compound  symmetry  method  remark  result
AcCuTeO$_{6}$  P312  SevenNet-l3i5+D3(BJ) (machine-learned potential)  -  cell volume 121.5 Å³; number of atoms in the cell 9; volume per atom 13.50 Å³
PtNi  R$\bar{3}$m  CHGNet 0.3.0 (machine-learned potential)  -  volume of the conventional unit cell (hexagonal axes, 6 atoms) 80.96 Å³
neptunium(VI) oxide (NpO$_{3}$)  I4/mcm  r²SCAN+U  -  volume of the unit cell 288.0 Å³; number of atoms in the cell 16
PtPb  P63/mmc  SevenNet-l3i5 (machine-learned potential)  -  conventional cell volume (Z = 2) 93.18 Å³
ordered Ta$_{0.5}$Nb$_{0.5}$S$_{2}$  P$\bar{6}$m2  r²SCAN+rVV10  -  unit-cell volume 117.2 Å³; number of atoms in the cell 6
RuNi$_{3}$SiGe  P$\bar{6}$m2  r²SCAN  -  cell volume 71.64 Å³; number of atoms in the cell 6; volume per atom 11.94 Å³
Ga$_{6}$NPSb$_{4}$  Pmm2  HSE  -  cell volume V (12 atoms) 285.6 Å³
ScZn$_{3}$GaSe$_{6}$  R3m  PBE0  -  cell volume (hexagonal axes, 33 atoms) 783.8 Å³
Mg$_{2}$PbSiAs$_{4}$  I$\bar{4}$  r²SCAN  -  volume of the unit cell 419.2 Å³; number of formula units Z 2
Ba$_{2}$YCu$_{2}$CoO$_{7}$  Pmmm  r²SCAN+U  -  unit cell volume (Z = 1) 173.7 Å³
CaZnPF  R$\bar{3}$m  r²SCAN  -  cell volume V (hexagonal axes, Z = 6) 408.5 Å³
In5P4Sb  R3m  r²SCAN+rVV10  -  unit-cell volume (hexagonal axes) 815.6 Å³; number of formula units Z 3
ScInS$_{2}$  R$\bar{3}$m  PET-MAD-S 1.6+D3(BJ) (machine-learned potential)  -  conventional cell volume (hexagonal axes, 12 atoms) 269.2 Å³
Y$_{2}$NiCuC  P4/mmm  r²SCAN  -  conventional cell volume 88.27 Å³; number of formula units Z 1
ordered Mg$_{0.5}$Zn$_{0.5}$Te  P3m1  GGA-PBEsol  -  unit cell volume (4 atoms) 122.4 Å³; volume per atom 30.61 Å³
CaMgSbI  R$\bar{3}$m  r²SCAN+D3(BJ)  -  conventional cell volume (hexagonal axes) 791.0 Å³; number of atoms in the cell 24; volume per atom 32.96 Å³
Ag$_{6}$AsPSe$_{8}$  Pm  r²SCAN  -  unit cell volume 396.9 Å³; number of atoms in the cell 16
HgZn$_{2}$Al$_{3}$  P6$_{3}$/mmc  r²SCAN  -  unit cell volume 201.4 Å³; number of formula units Z 2; volume per atom 16.78 Å³
Li$_{3}$GaSiO$_{5}$  Pna2$_{1}$  r²SCAN  -  unit cell volume (40 atoms) 404.8 Å³
PbSi$_{3}$O$_{8}$  Immm  PBE0  -  conventional cell volume 220.8 Å³; number of atoms in the cell 24
Ta$_{2}$TiSi$_{3}$C$_{6}$  P3m1  GGA-PBEsol  -  unit cell volume (12 atoms) 143.3 Å³
Zn3AgCu2  P4/mmm  GGA-PBEsol  -  unit cell volume (Z = 1) 79.62 Å³; volume per atom 13.27 Å³
Na$_{2}$TaBiO$_{6}$  P4/mmm  MACE-MPA-0 (machine-learned potential)  -  unit cell volume 136.5 Å³; number of formula units Z 1; volume per atom 13.65 Å³
Hf$_{2}$RuN$_{3}$  I4/mmm  GGA-PBE  -  cell volume 135.3 Å³; number of atoms in the cell 12; volume per atom 11.27 Å³
moganite (SiO2)  C2/c  PET-OMat-S (machine-learned potential)  -  unit cell volume (36 atoms) 493.2 Å³
MoSiC$_{2}$  R3m  SevenNet-0 (machine-learned potential)  -  unit cell volume (hexagonal axes) 554.2 Å³; number of formula units Z 12
MnZn$_{3}$  R$\bar{3}$m  LDA  not the ground state; doubtful  volume of the unit cell (hexagonal axes) 145.9 Å³; number of formula units Z 3
In$_{3}$Ga$_{5}$As$_{8}$  P3m1  GGA-PBE  -  unit-cell volume 415.5 Å³; number of formula units Z 1
Pb$_{3}$Nb$_{2}$O$_{8}$  R$\bar{3}$m  r²SCAN  -  unit cell volume (hexagonal axes) 631.9 Å³; number of atoms in the cell 39
Ca3PtGa3Sn2  P-62m  r²SCAN  -  unit-cell volume (9 atoms) 202.4 Å³; volume per atom 22.49 Å³
Cd3Mg2SeTe4  I-4m2  r²SCAN+rVV10  -  conventional cell volume 649.9 Å³; number of atoms in the cell 20
tetrachloroplumbane (PbCl$_{4}$)  P2$_{1}$/c  GGA-PBE  -  unit cell volume 334.4 Å³; number of formula units Z 2